Task: estimate the r2SCANh result for F6Li2Mn (P42/mnm).
Answer: unit cell volume (18 atoms) 180.2 Å³ and volume per atom 10.01 Å³

Task: estimate the MACE-MPA-0+D3(BJ) (machine-learned potential) result for BGa5N6 (R3).
Answer: unit-cell volume (hexagonal axes, 36 atoms) 368.4 Å³

Task: estimate the DFT (LDA) result for SnTaV (Imma).
Answer: volume of the conventional unit cell 201.0 Å³ and number of formula units Z 4

Q: What does DFT (r2SCAN) give for Ti2Ni3Cu3 (R32)?
A: The unit cell volume (hexagonal axes) is 292.3 Å³ and the number of atoms in the cell is 24.

Task: estimate the DFT (r2SCAN) result for Ag5O5Sb (C2/m).
Answer: cell volume 315.7 Å³ and number of formula units Z 2

Task: estimate the DFT (r2SCAN) result for Ni9WZr2 (P-4m2).
Answer: volume of the conventional unit cell 150.7 Å³, number of formula units Z 1 and volume per atom 12.56 Å³

Q: What does r2SCAN+rVV10 give for Ti3As2S6 (R-3m)?
A: The conventional cell volume (hexagonal axes, Z = 3) is 677.8 Å³.

Task: estimate the r2SCAN+U result for CrF5Zn (P-1).
Answer: volume of the conventional unit cell 338.5 Å³, number of formula units Z 4 and volume per atom 12.09 Å³

Task: estimate the DFT (r2SCAN) result for Au2Si5Sr2Zn (Amm2).
Answer: unit cell volume 394.5 Å³ and number of formula units Z 2

Q: What does DFT (r2SCAN) give for FeNiSi2 (P21)?
A: The volume of the unit cell is 86.08 Å³ and the number of formula units Z is 2.

Q: What does r2SCAN+U give for cubic double perovskite MnMoO6Sr2?
A: The unit-cell volume is 517.6 Å³ and the number of formula units Z is 4.

Q: What does DFT (r2SCAN) give for B10Mg4Mn (P6/mmm)?
A: The volume of the unit cell is 138.5 Å³, the number of formula units Z is 1 and the volume per atom is 9.230 Å³.

Task: estimate the DFT-PBEsol result for Sn2SiTeSe2S (Cm).
Answer: cell volume 409.9 Å³ and number of formula units Z 2

Q: What does DFT (r2SCAN) give for Al2Ir3Ti3 (R-3m)?
A: The unit-cell volume (hexagonal axes, Z = 3) is 355.9 Å³.

Task: estimate the DFT-PBEsol result for InAlN2 (P3m1).
Answer: volume of the unit cell 51.61 Å³ and number of formula units Z 1

Q: What does r2SCAN+rVV10 give for BiSc2AlTe5 (P63/mmc)?
A: The unit cell volume (Z = 2) is 553.9 Å³.

Task: estimate the PBE+D3(BJ) result for STeW (R3m).
Answer: unit cell volume (hexagonal axes) 185.1 Å³, number of atoms in the cell 9 and volume per atom 20.56 Å³

Q: What does DFT-PBEsol give for Ag2In4Sn (I4mm)?
A: The unit cell volume (14 atoms) is 318.7 Å³.

Q: What does DFT (r2SCAN) give for Sr5Ca4 (I4/mmm)?
A: The cell volume (Z = 2) is 905.4 Å³.

Task: estimate the DFT-PBEsol result for Cd4MnSe5 (R3m).
Answer: volume of the conventional unit cell (hexagonal axes, 30 atoms) 824.4 Å³

Task: estimate the r2SCAN+U result for SrFeF4 (I4/mcm).
Answer: volume of the conventional unit cell 353.8 Å³ and number of formula units Z 4

Task: estimate the DFT (r2SCAN) result for AlIn6Mg12 (R-3).
Answer: unit cell volume (hexagonal axes, 57 atoms) 1338 Å³ and volume per atom 23.48 Å³

Q: What does DFT (r2SCAN) give for AlCr8 (C2/m)?
A: The cell volume is 207.5 Å³, the number of atoms in the cell is 18 and the volume per atom is 11.53 Å³.

Q: What does PET-OMAD-S (machine-learned potential) give for Al2As3Ga (Imm2)?
A: The volume of the unit cell is 274.3 Å³ and the number of atoms in the cell is 12.

Task: estimate the vdW-DF3-opt2 result for FeMo2O8Rb (P-3m1).
Answer: unit cell volume 207.5 Å³ and number of formula units Z 1

Q: What does r2SCAN+rVV10 give for Te5Zr7 (C2/m)?
A: The unit cell volume (Z = 4) is 1295 Å³.

Task: estimate the r2SCAN+rVV10 result for TlCaCl3 (Pnma).
Answer: volume of the unit cell (20 atoms) 569.0 Å³

Task: estimate the DFT (r2SCAN) result for CdSb2 (I4122).
Answer: unit cell volume 386.8 Å³ and number of atoms in the cell 12

Task: estimate the DFT (r2SCAN) result for CsTlMo2O8 (P-3m1).
Answer: cell volume V 251.3 Å³ and number of formula units Z 1

Q: What does DFT (r2SCAN) give for Mg3VO4 (P63/mmc)?
A: The volume of the conventional unit cell (32 atoms) is 301.8 Å³.

Q: What does WC give for Ag (Im-3m)?
A: The cell volume is 33.62 Å³ and the number of atoms in the cell is 2.

Task: estimate the DFT (r2SCAN) result for CoFe5Zn2 (Pbam).
Answer: cell volume V (Z = 2) 191.3 Å³